DFT results

tetragonal Sr2PdPt4Ge3 (P-4m2, no. 115) by r²SCAN => plasma frequency 4.20 eV, rms Fermi velocity 5.15 ×10⁵ m/s, resistivity times mean free path 14.8 ×10⁻¹⁶ Ω m², lowest plasma frequency 3.01 eV, highest plasma frequency 4.68 eV, resistivity times mean free path along best axis 12.1 ×10⁻¹⁶ Ω m²
trigonal Sr2Ni4GeSi (P-3m1, no. 164) by r²SCAN => plasma frequency 5.38 eV, rms Fermi velocity 6.19 ×10⁵ m/s, resistivity times mean free path 10.9 ×10⁻¹⁶ Ω m², lowest plasma frequency 1.51 eV, highest plasma frequency 6.50 eV, resistivity times mean free path along best axis 7.51 ×10⁻¹⁶ Ω m²
cubic MnPtCuGa (F-43m, no. 216) by r²SCAN => plasma frequency 7.04 eV, rms Fermi velocity 8.52 ×10⁵ m/s, resistivity times mean free path 8.92 ×10⁻¹⁶ Ω m², spin polarisation of current 40 %
orthorhombic La6Mg5Zn (Cmmm, no. 65) by r²SCAN => plasma frequency 2.80 eV, rms Fermi velocity 2.95 ×10⁵ m/s, resistivity times mean free path 20.6 ×10⁻¹⁶ Ω m², lowest plasma frequency 2.56 eV, highest plasma frequency 3.18 eV, resistivity times mean free path along best axis 18.3 ×10⁻¹⁶ Ω m²
orthorhombic plutonium monosilicide (PuSi) (Pnma, no. 62) by r²SCAN => plasma frequency 1.85 eV, rms Fermi velocity 2.82 ×10⁵ m/s, resistivity times mean free path 45.4 ×10⁻¹⁶ Ω m², lowest plasma frequency 1.75 eV, highest plasma frequency 2.01 eV, resistivity times mean free path along best axis 45.1 ×10⁻¹⁶ Ω m²
tetragonal Sr2AgAl7 (P-4m2, no. 115) by r²SCAN => plasma frequency 3.94 eV, rms Fermi velocity 7.12 ×10⁵ m/s, resistivity times mean free path 24.0 ×10⁻¹⁶ Ω m², lowest plasma frequency 1.72 eV, highest plasma frequency 4.67 eV, resistivity times mean free path along best axis 17.6 ×10⁻¹⁶ Ω m²
tetragonal Ni7GaSi2 (I4/mmm, no. 139) by r²SCAN => plasma frequency 3.61 eV, rms Fermi velocity 4.17 ×10⁵ m/s, resistivity times mean free path 16.9 ×10⁻¹⁶ Ω m², lowest plasma frequency 3.44 eV, highest plasma frequency 3.92 eV, resistivity times mean free path along best axis 13.6 ×10⁻¹⁶ Ω m²
tetragonal HoAu2 (I4/mmm, no. 139) by r²SCAN => plasma frequency 5.16 eV, rms Fermi velocity 7.96 ×10⁵ m/s, resistivity times mean free path 15.5 ×10⁻¹⁶ Ω m², lowest plasma frequency 5.06 eV, highest plasma frequency 5.35 eV, resistivity times mean free path along best axis 13.6 ×10⁻¹⁶ Ω m²
Hf2ZrNiIr2Al3 (Amm2) by r²SCAN => plasma frequency 3.67 eV, rms Fermi velocity 4.41 ×10⁵ m/s, resistivity times mean free path 18.3 ×10⁻¹⁶ Ω m², lowest plasma frequency 1.79 eV, highest plasma frequency 5.82 eV, resistivity times mean free path along best axis 7.72 ×10⁻¹⁶ Ω m²
tetragonal Mg3Ag7Ga2 (I4/mmm, no. 139) by r²SCAN => plasma frequency 7.20 eV, rms Fermi velocity 11.6 ×10⁵ m/s, resistivity times mean free path 11.3 ×10⁻¹⁶ Ω m², lowest plasma frequency 7.16 eV, highest plasma frequency 7.26 eV, resistivity times mean free path along best axis 11.2 ×10⁻¹⁶ Ω m²
Sr3Ag2In (P4/mmm) by r²SCAN => plasma frequency 4.46 eV, rms Fermi velocity 6.10 ×10⁵ m/s, resistivity times mean free path 17.8 ×10⁻¹⁶ Ω m², lowest plasma frequency 3.47 eV, highest plasma frequency 4.89 eV, resistivity times mean free path along best axis 14.5 ×10⁻¹⁶ Ω m²
orthorhombic Li3Rh2Zn (Fddd, no. 70) by r²SCAN => plasma frequency 3.11 eV, rms Fermi velocity 3.61 ×10⁵ m/s, resistivity times mean free path 20.8 ×10⁻¹⁶ Ω m², lowest plasma frequency 2.09 eV, highest plasma frequency 4.39 eV, resistivity times mean free path along best axis 12.0 ×10⁻¹⁶ Ω m²